Task: estimate the r²SCAN result for Hf2CuAl3 (R-3m) (remark: the magnetic order is undecided).
Answer: maximum on-site magnetic moment 0.18 μ_B, saturation magnetization 0.07 T, absolute DOS spin polarization at E_F 17 % and energy change from FM to the most stable non-FM ordering 3 meV per magnetic atom

Task: estimate the HSE result for NaSr7Ti6Ir2O24 (P1).
Answer: maximum on-site magnetic moment 0.81 μ_B and saturation magnetization 0.07 T

Q: What does r2SCAN+U give for Y2Ni2O5 (Pmc21)?
A: The maximum on-site magnetic moment is 1.67 μ_B, the saturation magnetization is 0.00 T and the energy change from FM to the most stable non-FM ordering is -78 meV per magnetic atom.